First-principles data

According to r2SCAN+rVV10, CsEuCl3 (space group Pnma, orthorhombic) has a shear modulus G of 9 GPa and a Young's modulus E of 24 GPa. According to r2SCAN+rVV10, TlP4F (space group P21/m) has a shear modulus G of 19 GPa and a Young's modulus E of 48 GPa. At the r2SCAN level, LiBeN (space group P21/c) shows a shear modulus G of 82 GPa and a Young's modulus E of 197 GPa. At the r2SCAN level, Lu4P2S3 (space group Cm, monoclinic) shows a shear modulus G of 48 GPa and a Young's modulus E of 116 GPa. At the r2SCAN level, Heusler Ru2MnGa (space group Fm-3m, cubic) shows a shear modulus G of 132 GPa and a Young's modulus E of 332 GPa. According to r2SCAN, BeAl2C2 (space group I-42d, tetragonal) has a shear modulus G of 158 GPa and a Young's modulus E of 365 GPa. At the r2SCAN level, AuCu3-type YTl3 (space group Pm-3m, cubic) shows a shear modulus G of 17 GPa and a Young's modulus E of 46 GPa. At the r2SCAN level, NaGdPt6B2 (space group P6/mmm, hexagonal) shows a shear modulus G of 58 GPa and a Young's modulus E of 157 GPa. At the r2SCAN+rVV10 level, NaTl3Be2F8 (space group P-3m1, trigonal) shows a shear modulus G of 18 GPa and a Young's modulus E of 48 GPa. According to r2SCAN, LuCo2B2 (space group I4/mmm, tetragonal) has a shear modulus G of 127 GPa and a Young's modulus E of 299 GPa. According to r2SCAN, TiVC2 (space group R-3m, rhombohedral) has a shear modulus G of 217.1 GPa and a Young's modulus E of 522 GPa. According to r2SCAN, Zr2Hg3Cd3 (space group R-3m) has a shear modulus G of 29 GPa and a Young's modulus E of 79 GPa. According to r2SCAN+rVV10, O1-NiO2 (space group P-3m1, trigonal) has a shear modulus G of 54 GPa and a Young's modulus E of 135 GPa. According to r2SCAN, moganite (SiO2) (space group C2/c, monoclinic) has a shear modulus G of 29 GPa and a Young's modulus E of 64 GPa. As measured, SiO2 (amorphous) has a Young's modulus of 70 GPa (293 K). As measured, SiO2 (amorphous, vitreous) has a shear modulus of 31 GPa (298 K). According to r2SCAN, Th7C3O2 (space group Immm, orthorhombic) has a shear modulus G of 48 GPa and a Young's modulus E of 121 GPa. At the r2SCAN level, LuHfAsSe (space group R3m, rhombohedral) shows a shear modulus G of 43 GPa and a Young's modulus E of 114 GPa. According to r2SCAN, filled skutterudite LaFe4As12 (space group Im-3, cubic) has a shear modulus G of 99 GPa and a Young's modulus E of 235 GPa. According to r2SCAN, CaLu2Ag2S5 (space group R3m) has a shear modulus G of 21 GPa and a Young's modulus E of 56 GPa. According to r2SCAN, GdCuAl3 (space group I4mm, tetragonal) has a shear modulus G of 55.2 GPa and a Young's modulus E of 138 GPa. According to r2SCAN, RbEuNb2O6 (space group Fm-3m, cubic) has a shear modulus G of 109 GPa and a Young's modulus E of 276 GPa. At the r2SCAN+rVV10 level, RbCu2TaSe4 (space group Ama2, orthorhombic) shows a shear modulus G of 12 GPa and a Young's modulus E of 32 GPa. According to r2SCAN, TbZrS2 (space group R-3m, rhombohedral) has a shear modulus G of 56 GPa and a Young's modulus E of 145 GPa. According to PBE, La2NiZn5 (space group Amm2, orthorhombic) has a shear modulus G of 21 GPa and a Young's modulus E of 58 GPa. At the r2SCAN level, Gd2Ni2Ga (space group Immm, orthorhombic) shows a shear modulus G of 34 GPa and a Young's modulus E of 90 GPa.